Computed values

wolframite-type NiMoO₄
functional: hybrid DFT (HSE06)
remark: not the ground state
cell volume (Z = 2): 127.0 Å³